DFT results

## orthorhombic ScNiSi [Pnma]
r2SCAN results
r.m.s. amplitude of vibration of scandium parallel to the a axis at 298 K: 0.070 angstrom
rms displacement of Sc along the b axis at 298 K: 0.074 angstrom
u_rms of Sc along c at 298 K: 0.073 angstrom
r.m.s. amplitude of vibration of nickel parallel to the a axis at 298 K: 0.091 angstrom
rms displacement of Ni along the b axis at 298 K: 0.071 angstrom
u_rms of Ni along c at 298 K: 0.071 angstrom

## tetragonal Ag5(PO4)Se [P4/nmm]
r2SCAN results
u_rms of Se along c at 298 K: 0.099 angstrom
Se RMS displacement ⊥ c at 298 K: 0.111 angstrom

## orthorhombic Na4BaCl6 [Cmcm]
r2SCAN+rVV10 results
r.m.s. amplitude of vibration of chlorine parallel to the a axis at 298 K: 0.131 angstrom
rms displacement of Cl along the b axis at 298 K: 0.137 angstrom
u_rms of Cl along c at 298 K: 0.132 angstrom

## monoclinic NH4Gd(C2O4)2·H2O [P2/c]
r2SCAN+rVV10 results
r.m.s. amplitude of vibration of gadolinium parallel to the a axis at 298 K: 0.101 angstrom
rms displacement of Gd along the b axis at 298 K: 0.100 angstrom
u_rms of Gd along c at 298 K: 0.105 angstrom
r.m.s. amplitude of vibration of carbon parallel to the a axis at 298 K: 0.116 angstrom
rms displacement of C along the b axis at 298 K: 0.117 angstrom
u_rms of C along c at 298 K: 0.116 angstrom

## Sr2Mg2Sb3 [C2/m]
r2SCAN+rVV10 results
r.m.s. amplitude of vibration of strontium parallel to the a axis at 298 K: 0.112 angstrom
rms displacement of Sr along the b axis at 298 K: 0.111 angstrom
u_rms of Sr along c at 298 K: 0.102 angstrom
r.m.s. amplitude of vibration of magnesium parallel to the a axis at 298 K: 0.113 angstrom
rms displacement of Mg along the b axis at 298 K: 0.109 angstrom
u_rms of Mg along c at 298 K: 0.110 angstrom

## orthorhombic indium orthoniobate [Pnc2]
r2SCAN results
r.m.s. amplitude of vibration of oxygen parallel to the a axis at 298 K: 0.077 angstrom
rms displacement of O along the b axis at 298 K: 0.080 angstrom
u_rms of O along c at 298 K: 0.080 angstrom

## orthorhombic NaLi3Si6 [Pnma]
r2SCAN results
r.m.s. amplitude of vibration of sodium parallel to the a axis at 298 K: 0.122 angstrom
rms displacement of Na along the b axis at 298 K: 0.145 angstrom
u_rms of Na along c at 298 K: 0.155 angstrom
r.m.s. amplitude of vibration of lithium parallel to the a axis at 298 K: 0.135 angstrom
rms displacement of Li along the b axis at 298 K: 0.149 angstrom
u_rms of Li along c at 298 K: 0.148 angstrom

## RaNb2O6 [P21/c]
r2SCAN results
r.m.s. amplitude of vibration of oxygen parallel to the a axis at 298 K: 0.091 angstrom
rms displacement of O along the b axis at 298 K: 0.090 angstrom
u_rms of O along c at 298 K: 0.097 angstrom

## monoclinic SrCF [C2/m]
r2SCAN results
r.m.s. amplitude of vibration of fluorine parallel to the a axis at 298 K: 0.114 angstrom
rms displacement of F along the b axis at 298 K: 0.113 angstrom
u_rms of F along c at 298 K: 0.111 angstrom

## Tm(OH)2Cl [Pnma]
r2SCAN+rVV10 results
r.m.s. amplitude of vibration of hydrogen parallel to the a axis at 298 K: 0.120 angstrom
rms displacement of H along the b axis at 298 K: 0.179 angstrom
u_rms of H along c at 298 K: 0.163 angstrom
r.m.s. amplitude of vibration of chlorine parallel to the a axis at 298 K: 0.097 angstrom
rms displacement of Cl along the b axis at 298 K: 0.096 angstrom
u_rms of Cl along c at 298 K: 0.110 angstrom

## ilmenite-type ZnSnO3 [R-3]
r2SCAN results
u_rms of Zn along c at 298 K: 0.092 angstrom
Zn RMS displacement ⊥ c at 298 K: 0.079 angstrom
u_rms of Sn along c at 298 K: 0.073 angstrom
Sn RMS displacement ⊥ c at 298 K: 0.060 angstrom
u_rms of O along c at 298 K: 0.085 angstrom
O RMS displacement ⊥ c at 298 K: 0.075 angstrom